DFT results

PtIr2Ti3 in No. 65 | r2SCAN | volume dependence of the magnetic moment, ∂ln m/∂ln V 1.35 | K 233 GPa
CoSc2Ge2 in No. 12 | r2SCAN | volume dependence of the magnetic moment, ∂ln m/∂ln V 2.37 | K 111 GPa
GaSc4SiO in No. 63 | r2SCAN | volume dependence of the magnetic moment, ∂ln m/∂ln V 0.78 | K 98.6 GPa
Co8NbSc3 in No. 160 | r2SCAN | volume dependence of the magnetic moment, ∂ln m/∂ln V 1.71 | K 152 GPa